Q: What does r²SCAN give for ZrNbNiP (P21/m)?
A: The V_zz at the P nucleus is -0.53 ×10²¹ V/m² and the quadrupole asymmetry parameter for phosphorus is 0.48.

Q: What does r²SCAN give for Ca2PdGa3 (Cm, no. 8)?
A: The V_zz at the Pd nucleus is 5.57 ×10²¹ V/m², the quadrupole asymmetry parameter for palladium is 0.79, the magnitude of the Pd quadrupole coupling constant is 88.9 MHz and the highest ν_NQR(Pd) is 24.4 MHz.

Q: What does r²SCAN give for BaRh2GaP (I4mm)?
A: The V_zz at the Ba nucleus is -12.6 ×10²¹ V/m², the quadrupole asymmetry parameter for barium is 0.00, the magnitude of the Ba quadrupole coupling constant is 72.1 MHz, the highest ν_NQR(Ba) is 36.0 MHz, the V_zz at the Rh nucleus is 2.41 ×10²¹ V/m² and the quadrupole asymmetry parameter for rhodium is 0.60.

Q: What does r²SCAN give for Cu6Zn3Ge (P21/m)?
A: The V_zz at the Ge nucleus is 2.41 ×10²¹ V/m², the quadrupole asymmetry parameter for germanium is 0.64, the magnitude of the Ge quadrupole coupling constant is 11.4 MHz and the highest ν_NQR(Ge) is 1.84 MHz.